Computed values

We ran Boltzmann equation in the hybrid HSE06 on SnGa2ZnN4 in No. 121 (temperature: 300) and found that its direction-averaged lattice thermal conductivity κ_lat at 300 K from the HSE06 phonon BTE is 76.23 W/(m·K), its lattice thermal conductivity along the least conductive direction at 300 K (BTE, HSE06) is 75.99 W/(m·K), its κL anisotropy (max/min) at 300 K from the HSE06 phonon BTE is 1.00, its HSE06-BTE average phonon linewidth normalized by frequency at 300 K is 0.29 % and its fractional contribution of the wave-like channel to κph at T = 300 K (BTE, HSE06 force constants) is 0.14 %.